cubic germanium telluride (110) on a zinc telluride (110) substrate was studied in r2SCAN+rVV10, where its work per unit area to separate the interface into two free surfaces equals 0.61 J/m2, its minimum interfacial distance equals 2.73 Å and its interfacial dipole shift equals -0.16 eV. The Ge_Si defect (8-fold site) in Sr3Si5 [P31m, trigonal] (1/15 substitution) was studied in r2SCAN meta-GGA, where its electronic DOS in a window of about ±0.4 eV centered on the Fermi energy equals 0.290 states/eV per atom. double perovskite Ca2FeSbO6 was studied in r2SCAN+U, where its magnitude of the spin contribution to the iron magnetic moment in the presence of SOC equals 4.02 μ_B. Within r2SCAN meta-GGA, CsBe4(BO3)3 [Pnma, orthorhombic] (temperature: 300 K) is found to have a frequency at which the normalised accumulated lattice thermal conductivity reaches 50% of 100 cm-1 and a frequency at which the normalised accumulated lattice thermal conductivity reaches 90% of 426 cm-1.